Computed values

Within r2SCAN+rVV10, bilayer CrSbS4 (remark: this method failed a lab check: work of separation) is found to have a work of separation of 0.271 J/m².